{"formula": "ScNiGaN", "sg": "P4/nmm, tetragonal", "xc": "DFT-r2SCAN", "nearest-neighbour Ga–N distance [angstrom]": 1.97, "nearest-neighbour Sc–N distance [angstrom]": 2.09, "nearest-neighbour Ni–Ga distance [angstrom]": 2.34}
{"formula": "CaCO3-IIIb", "sg": "P-1, triclinic", "xc": "DFT-r2SCAN", "nearest-neighbour C–O distance [angstrom]": 1.26, "nearest-neighbour Ca–O distance [angstrom]": 2.29}
{"formula": "Ca2Ni2Ge2N", "sg": "C2/m, monoclinic", "xc": "DFT-r2SCAN", "nearest-neighbour Ni–N distance [angstrom]": 1.80, "nearest-neighbour Ni–Ge distance [angstrom]": 2.33, "nearest-neighbour Ca–N distance [angstrom]": 2.52}
{"formula": "Li4FeSiO6", "sg": "C2, monoclinic", "xc": "r2SCAN+U", "nearest-neighbour Si–O distance [angstrom]": 1.79, "nearest-neighbour Fe–O distance [angstrom]": 1.87, "nearest-neighbour Li–O distance [angstrom]": 1.98}
{"formula": "NbNi14Zn", "sg": "P4/mmm, tetragonal", "xc": "DFT-r2SCAN", "shortest Ni–Ni distance [angstrom]": 2.45, "nearest-neighbour Nb–Ni distance [angstrom]": 2.50, "nearest-neighbour Ni–Zn distance [angstrom]": 2.50}
{"formula": "NaSrInCl6", "sg": "P-31c, trigonal", "xc": "r2SCAN+rVV10", "nearest-neighbour In–Cl distance [angstrom]": 2.53, "nearest-neighbour Na–Cl distance [angstrom]": 2.83, "nearest-neighbour Sr–Cl distance [angstrom]": 2.88}
{"formula": "Y3GaS", "sg": "Cmcm, orthorhombic", "xc": "r2SCAN+rVV10", "nearest-neighbour Y–S distance [angstrom]": 2.66, "nearest-neighbour Y–Ga distance [angstrom]": 2.97}
{"formula": "Li4YNp3Se8", "sg": "R-3m, rhombohedral", "xc": "DFT-r2SCAN", "nearest-neighbour Li–Se distance [angstrom]": 2.86, "nearest-neighbour Y–Se distance [angstrom]": 2.88, "nearest-neighbour Np–Se distance [angstrom]": 2.93}